Simulation summary

DFT-PBEsol run on Sr4Cu2Al3 (No. 12) finished: unit cell volume = 489.8 Å³, number of atoms in the cell = 18, volume per atom = 27.21 Å³
HSE03 run on ErFeC2 (No. 38) (remark: doubtful) finished: volume of the unit cell (Z = 2) = 98.23 Å³, volume per atom = 12.28 Å³
DFT (r2SCAN) run on Nb2CrC3 (No. 139) finished: unit cell volume (12 atoms) = 128.9 Å³
rVV10 run on Pt3STe5 (No. 146) finished: cell volume (hexagonal axes) = 686.7 Å³, number of atoms in the cell = 27, volume per atom = 25.43 Å³
DFT (r2SCAN) run on LaSi2 (No. 212) finished: unit-cell volume = 266.5 Å³, number of formula units Z = 4
DFT (r2SCAN) run on SrNiZn (No. 62) finished: volume of the unit cell = 246.1 Å³, number of atoms in the cell = 12
DFT (r2SCAN) run on SrAuF6 (No. 12) finished: unit cell volume = 227.8 Å³, number of formula units Z = 2
DFT-PBE run on SrSiO3 (No. 8) finished: volume of the conventional unit cell = 458.4 Å³, number of atoms in the cell = 30
DFT (r2SCAN) run on Au finished: volume of the conventional unit cell (4 atoms) = 70.29 Å³
r²SCAN+rVV10 run on Zn2SeS (No. 29) finished: volume of the unit cell = 666.6 Å³, number of atoms in the cell = 32, volume per atom = 20.83 Å³
DFT (r2SCAN) run on V2MoCo9 (P4/mmm) finished: volume of the unit cell = 131.6 Å³, number of formula units Z = 1, volume per atom = 10.97 Å³
PET-MAD-S 1.6 (machine-learned potential) run on tetragonal WO3 (No. 130) finished: conventional cell volume = 217.8 Å³, number of formula units Z = 4